{"formula": "TiZrSn2Sb2", "sg": "P4mm", "xc": "DFT-r2SCAN", "frequency of the lowest Γ-point optical mode (negative values denote imaginary frequencies) [cm⁻¹]": 72.85}
{"formula": "amorphous Zr53Ba47 oxynitride with 30% N", "xc": "r2SCAN+rVV10", "remark": "a learned potential made the glass", "vibrational specific heat (harmonic, T = 500 K) [J/g·K]": 0.401, "vibrational specific heat (harmonic, T = 600 K) [J/g·K]": 0.411}
{"formula": "KCuAm2S4", "sg": "Cmcm", "xc": "DFT-r2SCAN", "magnetization [T]": 0.73, "spin polarization at EF [%]": 100}
{"formula": "Rb4PbNp3O12", "sg": "Im-3m", "xc": "r2SCAN+U", "net magnetic moment μ [μ_B/atom]": 0.0}
{"formula": "Mg2TeSe", "sg": "I-42d", "case": "F replacing Te, under the most favorable growth conditions for the defect", "xc": "r2SCAN+rVV10 with HSE06 band edges", "defect formation energy at the valence band maximum (q = +1) [eV]": -0.29, "defect formation energy at the valence band maximum (q = 0) [eV]": 2.17, "defect formation energy at the valence band maximum (q = -1) [eV]": 4.79, "defect formation energy at the valence band maximum (q = -2) [eV]": 8.50}
{"formula": "Bi2Se3 (0001) covered by NiAs (10-10)", "xc": "r2SCAN+rVV10", "remark": "this method failed a lab check: work of separation", "work of separation W_sep [J m-2]": 0.36}
{"formula": "Co4GaSn3", "sg": "Pmmm", "xc": "DFT-PBEsol", "Poisson's ratio (Voigt–Reuss–Hill average)": 0.393, "isotropic aggregate VP [km/s]": 4.478, "transverse sound velocity vt of the polycrystalline aggregate [km/s]": 1.878, "θD from elastic constants [K]": 261.6}
{"formula": "Im-3m Na(100) on I41/amd Mo2N(001)", "xc": "r2SCAN+rVV10", "work of separation W_sep [J m-2]": 1.14, "shortest nearest-neighbor distance across the interface [Å]": 2.56, "contact potential difference (CPD) [eV]": -1.06}